[N12] orthorhombic CrCoGe [Cmcm] (remark: another spin order may be lower): net magnetic moment = 2.42 μB/formula unit
[DFT (r2SCAN)] monoclinic PbMnPaO6 [C2]: net magnetic moment = 0.00 μB/formula unit
[hybrid DFT (HSE06)] PbMg2F6 [Fm-3m]: net magnetic moment = 0.00 μB/formula unit
[r2SCAN0] CsMgF3 [Pm-3m]: net magnetic moment = 0.00 μB/formula unit